Calculated properties

- α-W(110) contact on tetragonal CuAlS2(101): r2SCAN+rVV10 with HSE06 band edges (remark: this method failed a lab check: a barrier's change between two metals on one substrate) electron Schottky barrier 1.51 eV, hole Schottky barrier 1.62 eV
- cadmium zinc aluminum selenide (Cd3Zn7Al4Se15) (space group Cm): r²SCAN clamped-ion permittivity ε_∞ computed with the r2SCAN functional 6.48
- D022 TiAl3 (space group I4/mmm), dilute La solute: r²SCAN (remark: it replaces Ti) ΔH_soln (at solute saturation) 3.10 eV, solute-induced volume change 24.0 Å³ per solute atom
- barium calcium selenide (BaCaSe2) (space group R3m): r2SCAN+rVV10 nearest-neighbour Ca–Se distance 2.99 Å, nearest-neighbour Ba–Se distance 3.24 Å
- barium chromium fluoride (BaCrF4) (space group I4/mcm): r2SCAN+U average Bader charge of Ba 1.74 e, average Bader charge of Cr 1.55 e, average Bader charge of F -0.82 e
- Tl3OF (space group P21/m): r2SCAN+rVV10 per-atom electron population of the occupied Tl(6s) states 1.6, centroid of the occupied Tl 6s PDOS (E_VBM = 0) -4.24 eV, per-atom electron population of the occupied Tl(6p) states 0.9, centroid of the occupied Tl 6p PDOS (E_VBM = 0) -3.16 eV, per-atom electron population of the occupied O(2p) states 4.9, centroid of the occupied O 2p PDOS (E_VBM = 0) -2.13 eV
- Mn3Fe5O12 (space group P1): HSE06 calculated VBM–CBM gap 2.22 eV
- rubidium praseodymium holmium telluride (Rb3Pr2HoTe6) (space group C2/m): r2SCAN+rVV10 mean Bader atomic volume of rubidium 29.8 Å³, mean Bader atomic volume of praseodymium 22.4 Å³, mean Bader atomic volume of holmium 17.8 Å³, mean Bader atomic volume of tellurium 51.4 Å³
- quartz (SiO2) (space group P3221), Hf-H pair (Hf_Si–H_i): HSE06 (-/+) level relative to the valence band maximum 4.87 eV, (-/+) level's depth below the conduction band minimum 2.91 eV
- a-O71.43Ta28.57, Sn dopant on a Ta site: HSE06 (remark: this method missed its lab check; a learned potential made the glass; only 3 of 6 sites gave a value) σ[ε_vert(-2→-3) − E_VBM] over sites 0.14 eV
- intermetallic MgZr2Ni9 (space group P4/mmm): r2SCAN with spin–orbit coupling spin magnetisation 0.09 T
- scheelite-type BaMoO4 (space group I41/a), Mo vacancy: r2SCAN with HSE06 band edges N_unpaired (q = +2) 2, N_unpaired (q = +1) 1, N_unpaired (q = 0) 2, N_unpaired (q = -1) 1, N_unpaired (q = -2) 0.00, N_unpaired (q = -3) 1
- zirconium titanium oxide (ZrTiO4) (space group C2/m): r2SCAN shifted to the HSE06 gap refractive index n at 29° from [100] (λ = 589 nm) 2.08, refractive index along the b axis at 589 nm 2.13, refractive index (589 nm, 46° from c) 2.18; vs measured: ZrTiO4 (Pbcn): refractive index = 2.2 (film, at 500 nm)
- intermetallic Au5Cu3 (space group P4/mmm): HSE06 calculated VBM–CBM gap 0.00 eV
- Nb3In contact to diamond(111): r2SCAN with HSE06 band edges (remark: this method failed its lab check) electron Schottky barrier 4.00 eV, hole Schottky barrier 1.29 eV
- Pm-3m SrTiO3(100) on P-3m1 Pr2O2S(01-11): r2SCAN+rVV10 with HSE06 band edges (remark: 4f levels left out) valence band lineup (SrTiO3 measured from Pr2O2S) -0.73 eV, conduction band lineup (SrTiO3 measured from Pr2O2S) -1.27 eV
- V4O5F7 (space group P1): Boltzmann equation in r2SCAN+U (remark: without scattering by spins) lattice thermal conductivity anisotropy κ_max/κ_min at 300 K (r2SCAN+U, BTE) 1.58, r2SCAN+U BTE phonon thermal conductivity κ_ph in the direction of poorest heat conduction at 300 K 4.47 W/mK, average lattice thermal conductivity at 300 K (r2SCAN+U) 5.63 W/mK
- RhF4 (space group Fdd2): HSE06 electronic part of the relative permittivity (ε_el) 3.05, refractive index (RI) 1.75, birefringence 0.157, electronic zero-frequency reflectivity R(0) 0.074, α_e 6.09 Å³ per formula unit
- AgPtPS2 (space group Cmc21): r²SCAN per-atom electron population of the occupied Ag(4d) states 9.8, centroid of the occupied Ag 4d PDOS (E_VBM = 0) -3.87 eV, per-atom electron population of the occupied Pt(5d) states 8.5, centroid of the occupied Pt 5d PDOS (E_VBM = 0) -4.83 eV, per-atom electron population of the occupied P(3p) states 3.2, centroid of the occupied P 3p PDOS (E_VBM = 0) -5.21 eV
- CuC3NH4I (space group P-1): r2SCAN+rVV10 shear elastic modulus 9.0 GPa, Young's modulus 23.2 GPa, Poisson's ratio (μ) 0.29, ρ 3.30 g/cm3, bulk modulus B 16.0 GPa, universal elastic anisotropy (A_U) 3.8
- Y7MnBr12 (space group R-3): r2SCAN+rVV10 hull distance 32 meV/atom, cohesive energy (E_coh) 4.31 eV/atom, ρ 4.43 g/cm3
- intermetallic MnPt2(118) surface (space group I41/amd): r²SCAN vacuum work function 4.93 eV
- Ti3V2Mn3 (space group Immm): r²SCAN magnetic moment per atom 0.00 μ_B/atom
- CaIr6Si4 (space group P-6m2): r²SCAN (remark: metallic, and in good metals electrons carry most of the heat) B/G ratio 2.22, longitudinal acoustic velocity 5.43 km s⁻¹, shear sound velocity 2.88 km s⁻¹, Debye-averaged speed of sound 3.22 km s⁻¹, T_Debye 391 K, amorphous limit of the lattice thermal conductivity 1.0 W/mK